According to HSE06 hybrid DFT, B2Al4As5P (space group P3m1) has a unit cell volume of 232.1 Å³ and a number of formula units Z of 1.
At the r2SCAN meta-GGA level, CdTi2C (space group R-3m) shows a cell volume V (hexagonal axes, 12 atoms) of 179.0 Å³.
At the DFT-LDA level, CsCl-type cobalt monosilicide shows a cell volume of 20.24 Å³ and a number of formula units Z of 1.
According to r2SCAN meta-GGA, YAgSn (space group P63mc) has a cell volume (Z = 2) of 142.7 Å³.